Task: estimate the MACE-MPA-0 (machine-learned potential) result for Nb4N5 (I4/m).
Answer: unit cell volume 206.1 Å³ and number of formula units Z 2

Task: estimate the r²SCAN+rVV10 result for VTi₂Si₂Ge (Cmmm).
Answer: unit cell volume (12 atoms) 170.3 Å³ and volume per atom 14.19 Å³

Task: estimate the AM05 result for GaRh₂Zn (Fm3̄m).
Answer: unit cell volume (16 atoms) 210.6 Å³

Q: What does vdW-DF3-opt1 give for ZnBa₄ (I4/m)?
A: The unit cell volume (Z = 2) is 455.6 Å³ and the volume per atom is 45.56 Å³.

Q: What does r²SCAN+rVV10 give for SnMg₃Cl₈ (R3̄m)?
A: The unit cell volume (hexagonal axes) is 871.6 Å³, the number of formula units Z is 3 and the volume per atom is 24.21 Å³.

Task: estimate the PET-MAD-S 1.6+D3(BJ) (machine-learned potential) result for MgY2Te4 (R-3m).
Answer: unit cell volume (hexagonal axes) 672.5 Å³, number of atoms in the cell 21 and volume per atom 32.02 Å³

Task: estimate the PET-OMat-S (machine-learned potential) result for Al₉CuAg₂ (P3̄m1).
Answer: unit cell volume 195.7 Å³ and number of formula units Z 1

Q: What does r²SCAN+rVV10 give for NaNiO₂ (sodium nickel dioxide) (Pmmn)?
A: The unit cell volume (8 atoms) is 76.93 Å³ and the volume per atom is 9.616 Å³.

Task: estimate the r²SCAN result for Pt₃Pd₁₂Fe (P4/mmm).
Answer: unit cell volume 237.8 Å³ and number of formula units Z 1

Task: estimate the r²SCAN result for Lu₂(CN₂)₃ (lutetium carbodiimide) (P6₃22).
Answer: unit cell volume 332.6 Å³, number of formula units Z 2 and volume per atom 15.12 Å³

Task: estimate the MS2 result for TiCl₄ (tetrachlorotitanium) (P2₁/c).
Answer: unit cell volume 692.8 Å³ and number of atoms in the cell 20

Q: What does r²SCAN+rVV10 give for Sn5SbTe4 (I4/mmm)?
A: The unit cell volume (20 atoms) is 621.0 Å³ and the volume per atom is 31.05 Å³.

Q: What does r²SCAN+rVV10 give for Mo₂KO₄ (P1̄)?
A: The unit cell volume is 186.2 Å³ and the number of atoms in the cell is 14.

Task: estimate the LDA result for CsNaMgCdBi2 (Pmm2).
Answer: unit cell volume (6 atoms) 202.6 Å³

Q: What does vdW-DF3-opt1 give for YHfNbO6 (P-31c)?
A: The unit cell volume is 234.4 Å³ and the number of formula units Z is 2.

Task: estimate the r²SCAN result for Ti₂W₄C₃Si₃ (P3m1).
Answer: unit cell volume 151.4 Å³, number of atoms in the cell 12 and volume per atom 12.62 Å³

Task: estimate the PET-OMat-S (machine-learned potential) result for Al₂BP₂As (I4̄m2).
Answer: unit cell volume (12 atoms) 220.2 Å³

Task: estimate the LDA result for stannite copper cadmium tin selenide.
Answer: unit cell volume 377.1 Å³ and number of atoms in the cell 16

Task: estimate the PBE result for Au₂Er (I4/mmm).
Answer: unit cell volume 124.5 Å³, number of atoms in the cell 6 and volume per atom 20.75 Å³

Q: What does PBEsol give for TiHfSe₄ (Pmn2₁)?
A: The unit cell volume is 284.4 Å³, the number of formula units Z is 2 and the volume per atom is 23.70 Å³.

Task: estimate the HSE06 result for Al₄Cu₃Ru (Cmmm).
Answer: unit cell volume (Z = 2) 210.5 Å³

Q: What does PBEsol give for NiCoGeSi (Pmm2)?
A: The unit cell volume (Z = 1) is 47.31 Å³ and the volume per atom is 11.83 Å³.

Task: estimate the PET-MAD-S 1.6+D3(BJ) (machine-learned potential) result for Sn₂Ni₂ZrHf (R3m).
Answer: unit cell volume (hexagonal axes) 333.6 Å³, number of formula units Z 3 and volume per atom 18.53 Å³

Task: estimate the HSE06 result for Ag2FeCuAs2O8 (P-4) (remark: doubtful: it relaxed to a cell whose proportions differ from the given one's by over 8%).
Answer: unit cell volume 210.0 Å³ and number of atoms in the cell 14